1. Cmcm NbB(001) grown on C2/c Y2SiO5(20-1): r²SCAN+rVV10 d_min (film–substrate) 2.01 Å, interface dipole 0.755 eV
2. CdMgZn2Te4 (cadmium magnesium zinc telluride) (space group I-4): PET-OMat-S (machine-learned potential) K_0 38 GPa